First-principles data

When Sc3Co2In [No. 123] is calculated with DFT (r2SCAN), the shear elastic modulus is 59.5 GPa, the modulus of elasticity is 146 GPa, the transverse contraction ratio is 0.23, the crystal density is 5.67 g/cm3, the K is 89.5 GPa and the Ranganathan–Ostoja-Starzewski anisotropy index is 0.27. When LaMgAg4Zn2 [No. 166] is calculated with DFT (r2SCAN), the shear elastic modulus is 20.0 GPa, the modulus of elasticity is 54.9 GPa, the transverse contraction ratio is 0.37, the crystal density is 7.59 g/cm3, the K is 70.5 GPa and the Ranganathan–Ostoja-Starzewski anisotropy index is 3.1. When SrAlNbO5 [C2/c] is calculated with DFT (r2SCAN), the shear elastic modulus is 61 GPa and the modulus of elasticity is 158 GPa. When ScPd7Ge2 [I4/mmm] is calculated with DFT (r2SCAN), the shear elastic modulus is 51.9 GPa, the modulus of elasticity is 140 GPa, the transverse contraction ratio is 0.35, the crystal density is 9.64 g/cm3, the K is 158 GPa and the Ranganathan–Ostoja-Starzewski anisotropy index is 0.34. When Na2Al(OH)4Cl [No. 129] is calculated with DFT (r2SCAN), the shear elastic modulus is 18.9 GPa, the modulus of elasticity is 48.0 GPa, the transverse contraction ratio is 0.27, the crystal density is 2.08 g/cm3, the K is 35.1 GPa and the Ranganathan–Ostoja-Starzewski anisotropy index is 0.42. We ran DFT (r2SCAN) on Mo2O3 (molybdenum sesquioxide) [No. 11] and found that its shear elastic modulus is 100 GPa and its modulus of elasticity is 256 GPa. When La11Mn3C18 [R-3] is calculated with DFT (r2SCAN), the shear elastic modulus is 49.4 GPa, the modulus of elasticity is 128 GPa, the transverse contraction ratio is 0.30, the crystal density is 5.93 g/cm3, the K is 106 GPa and the Ranganathan–Ostoja-Starzewski anisotropy index is 0.37. We ran DFT (r2SCAN) on SmRu2B2 [Fddd] and found that its shear elastic modulus is 60.1 GPa, its modulus of elasticity is 163 GPa, its transverse contraction ratio is 0.36, its crystal density is 8.53 g/cm3, its K is 188 GPa and its Ranganathan–Ostoja-Starzewski anisotropy index is 0.80. When Y4C7 [No. 14] is calculated with DFT (r2SCAN), the shear elastic modulus is 66 GPa and the modulus of elasticity is 167 GPa. We ran DFT (r2SCAN) on SrZn2AlGe [No. 44] and found that its shear elastic modulus is 50.0 GPa, its modulus of elasticity is 119 GPa, its transverse contraction ratio is 0.19, its crystal density is 5.26 g/cm3, its K is 63.4 GPa and its Ranganathan–Ostoja-Starzewski anisotropy index is 0.11. When TiPd9In2 [P4/mmm] is calculated with DFT (r2SCAN), the shear elastic modulus is 55.5 GPa, the modulus of elasticity is 150 GPa, the transverse contraction ratio is 0.35, the crystal density is 11 g/cm3, the K is 170 GPa and the Ranganathan–Ostoja-Starzewski anisotropy index is 1.4. We ran DFT (r2SCAN) on HfRhPdGa [I-4m2] and found that its shear elastic modulus is 53.1 GPa, its modulus of elasticity is 146 GPa, its transverse contraction ratio is 0.37, its crystal density is 12.2 g/cm3, its K is 188 GPa and its Ranganathan–Ostoja-Starzewski anisotropy index is 5.1. We ran r2SCAN+rVV10 on Cs4Mg3Cl10 [No. 64] and found that its shear elastic modulus is 11 GPa and its modulus of elasticity is 29 GPa. When Mg2Pd3Ga [No. 164] is calculated with DFT (r2SCAN), the shear elastic modulus is 30.9 GPa, the modulus of elasticity is 85.5 GPa, the transverse contraction ratio is 0.38, the crystal density is 8.00 g/cm3, the K is 124 GPa and the Ranganathan–Ostoja-Starzewski anisotropy index is 6.7. When Sr2CoPdN [No. 123] is calculated with DFT (r2SCAN), the shear elastic modulus is 36.4 GPa, the modulus of elasticity is 93.3 GPa, the transverse contraction ratio is 0.28, the crystal density is 5.75 g/cm3, the K is 68.4 GPa and the Ranganathan–Ostoja-Starzewski anisotropy index is 1.5. When Zr3GeC [No. 63] is calculated with DFT (r2SCAN), the shear elastic modulus is 95 GPa and the modulus of elasticity is 236 GPa. When LiPr4Sn8 [No. 25] is calculated with DFT (r2SCAN), the shear elastic modulus is 35 GPa and the modulus of elasticity is 88 GPa. We ran DFT (r2SCAN) on TbY2Pd [No. 62] and found that its shear elastic modulus is 19 GPa and its modulus of elasticity is 50 GPa. We ran r2SCAN+U on Na2PbNiO4 [No. 12] and found that its shear elastic modulus is 61.2 GPa and its modulus of elasticity is 153 GPa. When Co2NiSi [I-4m2] is calculated with DFT (r2SCAN), the shear elastic modulus is 88 GPa and the modulus of elasticity is 234 GPa. When LaIr4Ga6 [No. 187] is calculated with DFT (r2SCAN), the shear elastic modulus is 46.6 GPa, the modulus of elasticity is 128 GPa, the transverse contraction ratio is 0.37, the crystal density is 11.9 g/cm3, the K is 162 GPa and the Ranganathan–Ostoja-Starzewski anisotropy index is 0.04. We ran DFT (r2SCAN) on β-ruthenium tetraphosphide [No. 2] and found that its shear elastic modulus is 116 GPa and its modulus of elasticity is 280 GPa. We ran DFT (r2SCAN) on TiNb2C2 [No. 15] and found that its shear elastic modulus is 100 GPa and its modulus of elasticity is 258 GPa. When alpha-molybdenum digermanide is calculated with DFT (PBEsol), the shear elastic modulus is 123 GPa and the modulus of elasticity is 299 GPa. We ran DFT (r2SCAN) on Ca3Cu4Ge4 [No. 71] and found that its shear elastic modulus is 37.4 GPa, its modulus of elasticity is 96.1 GPa, its transverse contraction ratio is 0.29, its crystal density is 5.28 g/cm3, its K is 73.1 GPa and its Ranganathan–Ostoja-Starzewski anisotropy index is 0.23. When HfCuGa2 [No. 123] is calculated with DFT (r2SCAN), the shear elastic modulus is 73.5 GPa, the modulus of elasticity is 185 GPa, the transverse contraction ratio is 0.26, the crystal density is 10.1 g/cm3, the K is 128 GPa and the Ranganathan–Ostoja-Starzewski anisotropy index is 0.17. We ran DFT (r2SCAN) on Ti4Fe3Rh [No. 123] and found that its shear elastic modulus is 80 GPa. When Ti4InN [No. 63] is calculated with DFT (r2SCAN), the shear elastic modulus is 62 GPa. When Y4CoSn8 [No. 25] is calculated with DFT (r2SCAN), the shear elastic modulus is 38.9 GPa, the modulus of elasticity is 97.6 GPa, the transverse contraction ratio is 0.25, the crystal density is 6.98 g/cm3, the K is 65.1 GPa and the Ranganathan–Ostoja-Starzewski anisotropy index is 0.30. When C15H7FO2 [P-1] is calculated with r2SCAN+rVV10, the shear elastic modulus is 5.3 GPa, the modulus of elasticity is 14.1 GPa, the transverse contraction ratio is 0.33, the crystal density is 1.59 g/cm3, the K is 12.7 GPa and the Ranganathan–Ostoja-Starzewski anisotropy index is 6.5. We ran r2SCAN+rVV10 on YScS2 [No. 166] and found that its shear elastic modulus is 53 GPa and its modulus of elasticity is 136 GPa. We ran DFT (r2SCAN) on LaSc(PO4)2 [No. 164] and found that its shear elastic modulus is 53.1 GPa, its modulus of elasticity is 139 GPa, its transverse contraction ratio is 0.31, its crystal density is 3.87 g/cm3, its K is 119 GPa and its Ranganathan–Ostoja-Starzewski anisotropy index is 1.4.